1. Tl4Nb2O7 (space group P-3m1): r2SCAN+rVV10 shifted to the HSE06 gap threshold energy for direct absorption of 1 per micrometer 3.93 eV, calculated E$_{onset}$ − E$_{g}$ 0.89 eV, threshold energy for direct absorption of 10 per micrometer 4.20 eV, absorption coefficient at 589 nm from direct transitions 0.00 per μm, ideal solar cell efficiency for a 0.5 μm thick absorber with direct absorption only 0.3 %
2. La4Cu3Sb8 (space group P-4m2): r2SCAN+rVV10 unscreened free-carrier plasma energy ħω_p 4.07 eV, minimum unscreened plasma energy over polarizations 0.95 eV, first (lowest) plasmon energy 14.38 eV, solar absorptance of an opaque sample 47 %, luminous transmittance T$_{lum}$ for a 10 nm thin film 33 %, width of the hyperbolic frequency range 0.26 eV
3. α-As$_{2}$Te$_{3}$ (space group No. 12), Ag dopant on an As site (6-fold site), 1 in 12: HSE06+D3(BJ) (remark: doubtful: it includes the strain energy of another functional's geometry) substitution energy 0.77 eV
4. Ca2AgGe3 (space group Fmmm): r²SCAN spectral position of the reflectivity minimum 700 nm, reflectance at the dip 41 %
5. La$_{6}$RuRh$_{2}$Pt (space group No. 146): r²SCAN (remark: metallic, and in good metals electrons carry most of the heat) bulk-to-shear modulus ratio 2.91, longitudinal speed of sound 3.11 km/s, shear-wave speed c$_{s}$ 1.51 km/s, v$_{m}$ 1.69 km/s, Debye characteristic temperature 163 K, minimum lattice thermal conductivity κ$_{min}$ 0.35 W/m·K
6. Rb$_{2}$WO$_{2}$F$_{4}$ (space group No. 12): r²SCAN (remark: has imaginary modes) largest imaginary phonon frequency -55 1/cm, phonon cutoff frequency 885 1/cm
7. C$_{16}$H$_{18}$O$_{2}$ (space group No. 43): r2SCAN+rVV10 band-gap shift per unit pressure -137 meV/GPa, calculated volumetric deformation potential of the energy gap 1.48 eV, calculated logarithmic volume derivative of the minimum direct bandgap 1.31 eV, bulk modulus −V(∂P/∂V) 10.8 GPa
8. Sr2GdCu2IrO8 (space group P4/mmm): r²SCAN abs(m$_{spin}$) on Gd (SOC) 6.86 μB, abs(m$_{spin}$) on Cu (SOC) 0.47 μB